At the r2SCAN+rVV10 level, monoclinic FeNbSe$_{3}$ (P2$_{1}$/m) shows a sliding barrier ΔE$_{slide}$ of 3.29 meV Å⁻².
At the r2SCAN+rVV10 level, SbSe2 (C2/m) shows a sliding barrier ΔE$_{slide}$ of 2.30 meV Å⁻² and a sliding barrier ΔE$_{slide}$ (larger value if there are two inequivalent gaps) of 2.30 meV Å⁻².
At the DFT-r2SCAN level, NdTe3 (Cmcm) shows a sliding barrier ΔE$_{slide}$ of 1.96 meV Å⁻² and a sliding barrier ΔE$_{slide}$ (larger value if there are two inequivalent gaps) of 1.96 meV Å⁻².
At the r2SCAN+rVV10 level, hexagonal BaIn (P6$_{3}$/mmc) shows a sliding barrier ΔE$_{slide}$ of 0.72 meV Å⁻² and a sliding barrier ΔE$_{slide}$ (larger value if there are two inequivalent gaps) of 0.72 meV Å⁻².